Sc4Te4Se (space group I4/m)
functional: r²SCAN
volume of the conventional unit cell (18 atoms): 479.5 Å³
volume per atom: 26.64 Å³